DFT results

Q: What does r²SCAN+rVV10 give for BaGeSiS4 in P21/m?
A: The vibrational free energy F_vib at T = 50 K is 41 meV/atom, the vibrational free energy F_vib at T = 100 K is 37 meV/atom, the vibrational free energy F_vib at T = 200 K is 19 meV/atom, the vibrational free energy F_vib at T = 298 K is -8 meV/atom, the vibrational free energy F_vib at T = 600 K is -134 meV/atom and the vibrational free energy F_vib at T = 1000 K is -358 meV/atom.

Task: estimate the r²SCAN+U result for CrO in Cccm.
Answer: vibrational free energy F_vib at T = 50 K 66 meV/atom, vibrational free energy F_vib at T = 100 K 64 meV/atom, vibrational free energy F_vib at T = 200 K 56 meV/atom, vibrational free energy F_vib at T = 298 K 40 meV/atom, vibrational free energy F_vib at T = 600 K -45 meV/atom and vibrational free energy F_vib at T = 1000 K -214 meV/atom

Task: estimate the r²SCAN+rVV10 result for Ag3BiTe3 in R-3, No. 148.
Answer: vibrational free energy F_vib at T = 50 K 12 meV/atom, vibrational free energy F_vib at T = 100 K 2 meV/atom, vibrational free energy F_vib at T = 200 K -35 meV/atom, vibrational free energy F_vib at T = 298 K -84 meV/atom, vibrational free energy F_vib at T = 600 K -278 meV/atom and vibrational free energy F_vib at T = 1000 K -595 meV/atom

Task: estimate the r²SCAN+U result for ClMn2O4P in Pna21, No. 33.
Answer: vibrational free energy F_vib at T = 50 K 73 meV/atom, vibrational free energy F_vib at T = 100 K 71 meV/atom, vibrational free energy F_vib at T = 200 K 59 meV/atom, vibrational free energy F_vib at T = 298 K 41 meV/atom, vibrational free energy F_vib at T = 600 K -52 meV/atom and vibrational free energy F_vib at T = 1000 K -228 meV/atom

Q: What does r²SCAN+rVV10 give for Br8Nb3 in P-3m1, No. 164?
A: The vibrational free energy F_vib at T = 50 K is 28 meV/atom, the vibrational free energy F_vib at T = 100 K is 24 meV/atom, the vibrational free energy F_vib at T = 200 K is 3 meV/atom, the vibrational free energy F_vib at T = 298 K is -29 meV/atom, the vibrational free energy F_vib at T = 600 K is -170 meV/atom and the vibrational free energy F_vib at T = 1000 K is -416 meV/atom.

Q: What does r2SCAN meta-GGA give for Sm2Sn2O7 in Fd-3m?
A: The vibrational free energy F_vib at T = 50 K is 63 meV/atom, the vibrational free energy F_vib at T = 100 K is 61 meV/atom, the vibrational free energy F_vib at T = 200 K is 51 meV/atom, the vibrational free energy F_vib at T = 298 K is 34 meV/atom, the vibrational free energy F_vib at T = 600 K is -56 meV/atom and the vibrational free energy F_vib at T = 1000 K is -232 meV/atom.

Task: estimate the r2SCAN meta-GGA result for IrSiTa in F-43m, No. 216.
Answer: vibrational free energy F_vib at T = 50 K 39 meV/atom, vibrational free energy F_vib at T = 100 K 36 meV/atom, vibrational free energy F_vib at T = 200 K 22 meV/atom, vibrational free energy F_vib at T = 298 K -3 meV/atom, vibrational free energy F_vib at T = 600 K -120 meV/atom and vibrational free energy F_vib at T = 1000 K -334 meV/atom

Q: What does r²SCAN+rVV10 give for Ag3Se2TaTe2 in Cmm2, No. 35?
A: The vibrational free energy F_vib at T = 50 K is 21 meV/atom, the vibrational free energy F_vib at T = 100 K is 13 meV/atom, the vibrational free energy F_vib at T = 200 K is -16 meV/atom, the vibrational free energy F_vib at T = 298 K is -56 meV/atom, the vibrational free energy F_vib at T = 600 K is -223 meV/atom and the vibrational free energy F_vib at T = 1000 K is -504 meV/atom.

Task: estimate the r2SCAN meta-GGA result for BiMgMnO6 in P-1.
Answer: vibrational free energy F_vib at T = 50 K 67 meV/atom, vibrational free energy F_vib at T = 100 K 66 meV/atom, vibrational free energy F_vib at T = 200 K 57 meV/atom, vibrational free energy F_vib at T = 298 K 42 meV/atom, vibrational free energy F_vib at T = 600 K -41 meV/atom and vibrational free energy F_vib at T = 1000 K -207 meV/atom

Task: estimate the r2SCAN meta-GGA result for BiCa2O6Zr in R3, No. 146.
Answer: vibrational free energy F_vib at T = 50 K 54 meV/atom, vibrational free energy F_vib at T = 100 K 52 meV/atom, vibrational free energy F_vib at T = 200 K 42 meV/atom, vibrational free energy F_vib at T = 298 K 24 meV/atom, vibrational free energy F_vib at T = 600 K -72 meV/atom and vibrational free energy F_vib at T = 1000 K -257 meV/atom

Q: What does r²SCAN+rVV10 give for Ag2MgSe4Sn in I-4, No. 82?
A: The vibrational free energy F_vib at T = 50 K is 24 meV/atom, the vibrational free energy F_vib at T = 100 K is 16 meV/atom, the vibrational free energy F_vib at T = 200 K is -11 meV/atom, the vibrational free energy F_vib at T = 298 K is -50 meV/atom, the vibrational free energy F_vib at T = 600 K is -212 meV/atom and the vibrational free energy F_vib at T = 1000 K is -486 meV/atom.

Q: What does r2SCAN meta-GGA give for Cs2F6Pd in Fm-3m, No. 225?
A: The vibrational free energy F_vib at T = 50 K is 43 meV/atom, the vibrational free energy F_vib at T = 100 K is 38 meV/atom, the vibrational free energy F_vib at T = 200 K is 18 meV/atom, the vibrational free energy F_vib at T = 298 K is -12 meV/atom, the vibrational free energy F_vib at T = 600 K is -143 meV/atom and the vibrational free energy F_vib at T = 1000 K is -374 meV/atom.

Q: What does r2SCAN meta-GGA give for cassiterite (O2Sn)?
A: The vibrational free energy F_vib at T = 50 K is 72 meV/atom, the vibrational free energy F_vib at T = 100 K is 70 meV/atom, the vibrational free energy F_vib at T = 200 K is 63 meV/atom, the vibrational free energy F_vib at T = 298 K is 48 meV/atom, the vibrational free energy F_vib at T = 600 K is -32 meV/atom and the vibrational free energy F_vib at T = 1000 K is -192 meV/atom.

Q: What does r2SCAN meta-GGA give for Ag6F12Si in R-3, No. 148?
A: The vibrational free energy F_vib at T = 50 K is 41 meV/atom, the vibrational free energy F_vib at T = 100 K is 35 meV/atom, the vibrational free energy F_vib at T = 200 K is 15 meV/atom, the vibrational free energy F_vib at T = 298 K is -16 meV/atom, the vibrational free energy F_vib at T = 600 K is -149 meV/atom and the vibrational free energy F_vib at T = 1000 K is -383 meV/atom.

Task: estimate the r2SCAN meta-GGA result for CaIrO6Sr3 in R-3c, No. 167.
Answer: vibrational free energy F_vib at T = 50 K 53 meV/atom, vibrational free energy F_vib at T = 100 K 51 meV/atom, vibrational free energy F_vib at T = 200 K 40 meV/atom, vibrational free energy F_vib at T = 298 K 20 meV/atom, vibrational free energy F_vib at T = 600 K -80 meV/atom and vibrational free energy F_vib at T = 1000 K -270 meV/atom

Q: What does r2SCAN meta-GGA give for BaPdPtO6 in P312?
A: The vibrational free energy F_vib at T = 50 K is 65 meV/atom, the vibrational free energy F_vib at T = 100 K is 62 meV/atom, the vibrational free energy F_vib at T = 200 K is 51 meV/atom, the vibrational free energy F_vib at T = 298 K is 32 meV/atom, the vibrational free energy F_vib at T = 600 K is -61 meV/atom and the vibrational free energy F_vib at T = 1000 K is -240 meV/atom.